Calculated properties

FeIrPdGa (F-43m, #216)
functional: r2SCAN+rVV10
remark: doubtful; another spin order may be lower
net moment: 3.82 μB/formula unit

V2Rh3Zn (P4/mmm, #123)
functional: DFT (r2SCAN)
net moment: 0.00 μB/formula unit

Cs2U3RuO12 (R-3m, #166)
functional: DFT (r2SCAN)
net moment: 0.00 μB/formula unit

Sc2N (R-3m, #166)
functional: DFT (r2SCAN)
net moment: 0.00 μB/formula unit

MnPdNi2 (Pmmm, #47)
functional: DFT (LDA)
net moment: 0.00 μB/formula unit

Nb3Co (Pm-3n)
functional: DFT (r2SCAN)
remark: the magnetic order is undecided
net moment: 0.00 μB/formula unit

HfTe (P-6m2, #187)
functional: r2SCAN+rVV10
net moment: 0.00 μB/formula unit

FeAg4Pd2Cu2 (Cm)
functional: DFT (PBEsol)
remark: another spin order may be lower
net moment: 3.58 μB/formula unit